| Compound | Symmetry | Method | Spectral width of the indefinite-permittivity range [eV] | Interband ε_2 averaged over 800–2500 nm |
|---|---|---|---|---|
| Li₈Hg₃ | R3̄m, rhombohedral | r²SCAN | 0.00 | 31 |